{"compound": "NaCuO", "space_group": "P4/mmm", "method": "r²SCAN+rVV10", "crystallographic density Dx [g/cc]": 4.16, "energy above the lowest-energy combination of other phases [meV per atom]": 89, "cohesive energy per atom [eV atom⁻¹]": 3.72}
{"compound": "Ra3BiO3Br3", "space_group": "Pnma", "method": "r²SCAN+rVV10", "crystallographic density Dx [g/cc]": 6.70, "energy above the lowest-energy combination of other phases [meV per atom]": 8, "cohesive energy per atom [eV atom⁻¹]": 4.46}
{"compound": "RbScVF6", "space_group": "Imma", "method": "r²SCAN+rVV10", "crystallographic density Dx [g/cc]": 3.33, "energy above the lowest-energy combination of other phases [meV per atom]": 52, "cohesive energy per atom [eV atom⁻¹]": 5.31}
{"compound": "NbFeP", "space_group": "Pnma", "method": "r2SCAN", "crystallographic density Dx [g/cc]": 7.91, "energy above the lowest-energy combination of other phases [meV per atom]": -49, "cohesive energy per atom [eV atom⁻¹]": 5.61, "density of states at the Fermi level [per eV per atom]": 0.26}
{"compound": "Cs2S", "space_group": "Fm-3m", "method": "PBE", "crystallographic density Dx [g/cc]": 3.56, "energy above the lowest-energy combination of other phases [meV per atom]": -174, "cohesive energy per atom [eV atom⁻¹]": 2.52, "expt.": "Cs2S (Pnma): density = 4.19 g/cm³ (direct density measurement), cohesive energy = 2.74 eV per atom (heats of formation)"}
{"compound": "Lu5Cr3O12", "space_group": "P1", "method": "r²SCAN+U", "crystallographic density Dx [g/cc]": 8.28, "energy above the lowest-energy combination of other phases [meV per atom]": 59}
{"compound": "Ca2AsCl", "space_group": "R-3m", "method": "r²SCAN+rVV10", "crystallographic density Dx [g/cc]": 3.03, "energy above the lowest-energy combination of other phases [meV per atom]": 24, "cohesive energy per atom [eV atom⁻¹]": 4.15}
{"compound": "TaWB", "space_group": "Cmcm", "method": "PBE", "crystallographic density Dx [g/cc]": 16.02, "energy above the lowest-energy combination of other phases [meV per atom]": 16, "cohesive energy per atom [eV atom⁻¹]": 8.14, "density of states at the Fermi level [per eV per atom]": 0.31}
{"compound": "TaNBr2", "space_group": "Imm2", "method": "r²SCAN+rVV10", "crystallographic density Dx [g/cc]": 6.29, "energy above the lowest-energy combination of other phases [meV per atom]": 431, "cohesive energy per atom [eV atom⁻¹]": 4.75}
{"compound": "KMo4S8", "space_group": "P-1", "method": "r²SCAN+rVV10", "crystallographic density Dx [g/cc]": 3.88, "energy above the lowest-energy combination of other phases [meV per atom]": 67, "cohesive energy per atom [eV atom⁻¹]": 4.78, "density of states at the Fermi level [per eV per atom]": 0.16}
{"compound": "KCr2F6", "space_group": "I-4m2", "method": "r²SCAN+U", "crystallographic density Dx [g/cc]": 3.33, "energy above the lowest-energy combination of other phases [meV per atom]": 16}
{"compound": "Gd5Au10Cd3In2", "space_group": "I4/mmm", "method": "r2SCAN", "crystallographic density Dx [g/cc]": 12.96, "energy above the lowest-energy combination of other phases [meV per atom]": -1, "cohesive energy per atom [eV atom⁻¹]": 3.82, "density of states at the Fermi level [per eV per atom]": 0.47}
{"compound": "BaMn2O4", "space_group": "P21/c", "method": "r²SCAN+U+rVV10", "crystallographic density Dx [g/cc]": 5.26, "energy above the lowest-energy combination of other phases [meV per atom]": 14}
{"compound": "LuPdCuIn", "space_group": "P4/nmm", "method": "r2SCAN", "crystallographic density Dx [g/cc]": 10.64, "energy above the lowest-energy combination of other phases [meV per atom]": 62, "cohesive energy per atom [eV atom⁻¹]": 4.27, "density of states at the Fermi level [per eV per atom]": 0.50}
{"compound": "CrSCl", "space_group": "P-31m", "method": "r²SCAN+rVV10", "crystallographic density Dx [g/cc]": 3.53, "cohesive energy per atom [eV atom⁻¹]": 3.94}
{"compound": "BaRh3O6", "space_group": "Cmcm", "method": "r²SCAN+rVV10", "crystallographic density Dx [g/cc]": 6.16, "cohesive energy per atom [eV atom⁻¹]": 5.12, "density of states at the Fermi level [per eV per atom]": 0.32}